InPt$_{2}$ (space group No. 139), at a pressure of 15 GPa / RPA@r2SCAN / enthalpy relative to the P63/mmc structure: 58.73 meV/atom